Simulation summary

At the r²SCAN+rVV10 level, AgGeTeSe in P4mm, no. 99 shows an Ag-site V_zz of 2.70 ×10²¹ V/m², a quadrupole asymmetry parameter for silver of 0.00, a Ge-site V_zz of -6.00 ×10²¹ V/m², a quadrupole asymmetry parameter for germanium of 0.00, a size of the Ge NMR quadrupolar coupling C_Q of 28.4 MHz and a highest-frequency Ge NQR line of 4.74 MHz.

According to r2SCAN meta-GGA, Ag2Zn4Al3 in C2/m, no. 12 has a perceptual lightness L* of 91, a CIELAB red-green coordinate a* of 1, a CIELAB b* of -2 and a chroma in the CIE L*a*b* colour space of 2.

According to r²SCAN+rVV10 and r²SCAN, CuGaTeSe in Cc, no. 9 has a Frohlich constant for electrons of 0.099, a polaron binding energy for electrons of 2.7 meV, an electron-polaron mass m_pol of 0.080 mₑ, a hole Fröhlich coupling constant of 0.201, a polaron binding energy for holes of 5.6 meV and an average ħω_LO of 28 meV.

At the r2SCAN meta-GGA level, Sc4RhPt2Ag in R-3m, no. 166 shows an average Sc Bader charge of 1.63 e, an average Rh Bader charge of -1.50 e, an average Pt Bader charge of -2.04 e and an average Ag Bader charge of -0.94 e.

At the r2SCAN meta-GGA level, Ba2Ir3Al9 in Cmcm, no. 63 shows a Ba 5d PDOS at E_F (states/eV/Ba atom) of 0.35, an Ir 5d PDOS at E_F (states/eV/Ir atom) of 0.23 and an Al 3p PDOS at E_F (states/eV/Al atom) of 0.21.

Measurements on GeI2 (P-3m1) find a = 4.249 Å (CdI2 type). According to SCAN, CdI2-type GeI2 in P-3m1, no. 164 has an a-axis lattice constant of 4.250 Å and a unit cell dimension c of 7.093 Å.

According to HSE06 hybrid DFT, TlCr2Cl6 in P21/m has a theoretical smallest direct gap of 0.28 eV.

At the DFT (PBEsol) level, Li7TaO6 in R3, no. 146 (+4.5% shear strain between [11-20] and [1-100]) (remark: doubtful) shows a m_e* of 2.63 mₑ.

At the r2SCAN meta-GGA level, AgAu3ZnGa in P21/m, no. 11 shows a mean interband ε″ (800–2500 nm) of 56.

According to r2SCAN meta-GGA, Na2CoO3 in Cmc21, no. 36 has a mean atomic volume of 14.0 Å3/atom.

According to r²SCAN+rVV10, orthorhombic Co2Si(001)/rhombohedral B(01-12), coincidence cell 2 (remark: this method failed a lab check: work of separation) has an ideal work of separation (W_sep) of 3.93 J/m².

According to r2SCAN meta-GGA, the Mössbauer hyperfine parameters of 99Ru in Zr2WRu5B2 in P4/mbm, no. 127 has an average Mössbauer isomer shift (IS) referenced to ruthenium metal of -0.11 mm/s.